formula	functional	cell volume V (hexagonal axes) [Å³]	number of formula units Z	volume per atom [Å³]
3R-CuO2Rh	optB88-vdW	145.7	3	12.14